First-principles data

USc2Cs3S6 (space group C2/m) by r2SCAN+rVV10 → plasma energy 0.52 eV, root mean square (RMS) electron velocity on the Fermi surface 1.51 ×10⁵ m/s, resistivity–mean free path product (ρλ) 367 ×10⁻¹⁶ Ω m², ħω_p,min 0.40 eV, largest intraband plasma frequency 0.58 eV, product of resistivity and electron mean free path along the most favourable axis 277 ×10⁻¹⁶ Ω m²
MoGaSr4O8 (space group Cmmm) by r2SCAN+U → E_above_hull 0.0 meV per atom, crystal density 5.56 g/cm³